{"formula": "FeNi7", "sg": "Fm-3m", "xc": "r2SCAN", "magnetization M [μB per atom]": 1.0}
{"formula": "Al8Ir4Ti3", "sg": "Fm-3m, #225", "xc": "r2SCAN", "magnetization M [μB per atom]": 0.0}
{"formula": "Mn3B4", "sg": "Immm, #71", "xc": "r2SCAN", "magnetization M [μB per atom]": 1.0}
{"formula": "VFe2Rh", "sg": "I4/mmm", "xc": "vdW-DF-cx+SOC", "remark": "doubtful", "magnetization M [μB per atom]": 0.5}
{"formula": "CuPdNi2Mn2", "sg": "I4/mmm, #139", "case": "I4/mmm order with 67% unlike pairs", "xc": "r2SCAN", "magnetization M [μB per atom]": 1.6}
{"formula": "Sn2ZnBeAs4", "sg": "I-4, #82", "xc": "r2SCAN", "magnetization M [μB per atom]": 0.0}
{"formula": "Ti3Ru", "sg": "Fm-3m", "case": "at 7.5 GPa", "xc": "SCAN", "magnetization M [μB per atom]": 0.7}
{"formula": "MnLaGe", "sg": "P4/nmm, #129", "case": "+2% uniaxial strain along [001], other dimensions held", "xc": "r2SCAN", "remark": "doubtful: it relaxed to a cell whose proportions differ from the given one's by over 8%", "magnetization M [μB per atom]": 1.3}
{"formula": "In5Si", "sg": "Cmmm", "xc": "r2SCAN", "magnetization M [μB per atom]": 0.0}
{"formula": "Nb6FeBa8O24", "sg": "C2/m, #12", "xc": "r²SCAN+U", "magnetization M [μB per atom]": 0.0}
{"formula": "In5Al3B8O24", "sg": "R-3, #148", "xc": "r2SCAN", "magnetization M [μB per atom]": 0.0}
{"formula": "Sc6Co5Cu", "sg": "Immm", "xc": "r2SCAN", "magnetization M [μB per atom]": 0.2}
{"formula": "SnGaPd", "sg": "F-43m, #216", "xc": "r2SCAN", "magnetization M [μB per atom]": 0.0}
{"formula": "Al6Ga2Sc3Ge", "sg": "C2/m, #12", "xc": "r2SCAN", "magnetization M [μB per atom]": 0.0}
{"formula": "InBi2Te3", "sg": "C2/m, #12", "xc": "r²SCAN+rVV10", "magnetization M [μB per atom]": 0.0}
{"formula": "ZrGeO3", "sg": "R-3, #148", "xc": "HSE06+D3", "magnetization M [μB per atom]": 0.0}